We ran PBEsol on B1 AsEr (remark: not the ground state) and found that its volume of the conventional unit cell (Z = 4) is 187.0 Å³ and its volume per atom is 23.37 Å³.
When Ge3O8Si (space group R-3) is calculated with PBEsol, the volume of the conventional unit cell (hexagonal axes) is 302.5 Å³ and the number of formula units Z is 3.
We ran PBE on LaLuO6Sc2 (space group P4/mmm) and found that its volume of the conventional unit cell (Z = 1) is 131.4 Å³ and its volume per atom is 13.14 Å³.
When Fe6NiPt (space group P4/mmm) is calculated with PBEsol, the volume of the conventional unit cell (8 atoms) is 95.25 Å³.
We ran LDA on CdZnSe2 (space group P-4m2) and found that its volume of the conventional unit cell is 96.40 Å³, its number of formula units Z is 1 and its volume per atom is 24.10 Å³.
When Hg3Zn2S2Te3 (space group Imm2) is calculated with PBEsol, the volume of the conventional unit cell is 557.5 Å³, the number of formula units Z is 2 and the volume per atom is 27.87 Å³.
When ordered Hf0.5Zr0.5N (space group I41/amd) is calculated with SOGGA, the volume of the conventional unit cell is 183.9 Å³, the number of atoms in the cell is 16 and the volume per atom is 11.49 Å³.
We ran r2SCAN on Al2SSi (space group I-42d) and found that its volume of the conventional unit cell is 346.2 Å³ and its number of formula units Z is 4.
We ran PBEsol on rock-salt MgSe (space group Fm-3m) and found that its volume of the conventional unit cell (Z = 4) is 161.7 Å³.
When CSi7 (space group R3m) is calculated with PET-OMat-S (machine-learned potential), the volume of the conventional unit cell (hexagonal axes, 24 atoms) is 427.6 Å³.
We ran r2SCAN on Eu2InPt2 (space group C2/c) and found that its volume of the conventional unit cell is 476.0 Å³ and its number of atoms in the cell is 20.
When IO4Sc2Tm (space group P4/mmm) is calculated with HSEsol, the volume of the conventional unit cell (Z = 1) is 123.8 Å³.
We ran r2SCAN on MoAl (space group Fd-3m) and found that its volume of the conventional unit cell (16 atoms) is 238.2 Å³.
When V3B4 (space group C2/m) is calculated with HSE06, the volume of the conventional unit cell is 116.0 Å³ and the number of atoms in the cell is 14.
We ran MACE-MPA-0 (machine-learned potential) on Li2O7PbTa2 (space group I4/mmm) and found that its volume of the conventional unit cell (Z = 2) is 298.9 Å³.
When Mg2CdCo3O6 (space group P3m1) is calculated with CHGNet 0.3.0 (machine-learned potential), the volume of the conventional unit cell (12 atoms) is 125.0 Å³.
When Na2BeGeP2 (space group P3m1) is calculated with PBEsol, the volume of the conventional unit cell is 116.1 Å³, the number of formula units Z is 1 and the volume per atom is 19.34 Å³.
We ran PBE on Ir2P2Sr (space group P3221) and found that its volume of the conventional unit cell (15 atoms) is 283.5 Å³.
When Al4BaO8Sr (space group Imm2) is calculated with r2SCAN, the volume of the conventional unit cell is 387.0 Å³ and the number of formula units Z is 2.
When BaP4Pd4 (space group I4/m) is calculated with r2SCAN, the volume of the conventional unit cell (18 atoms) is 363.2 Å³ and the volume per atom is 20.18 Å³.
When Co5Ni (space group P2/m) is calculated with EAM (force field), the volume of the conventional unit cell (6 atoms) is 66.73 Å³ and the volume per atom is 11.12 Å³.
We ran HSE06 on CsMgZn3As3 (space group Pmm2) and found that its volume of the conventional unit cell is 196.3 Å³, its number of formula units Z is 1 and its volume per atom is 24.54 Å³.
When BeZnGe2N4 (space group I-42m) is calculated with PBEsol (remark: doubtful: it relaxed to a cell whose proportions differ from the given one's by over 8%), the volume of the conventional unit cell (16 atoms) is 163.6 Å³.
When In4P3As (space group R-3m) is calculated with HSE12s, the volume of the conventional unit cell (hexagonal axes, 24 atoms) is 505.9 Å³.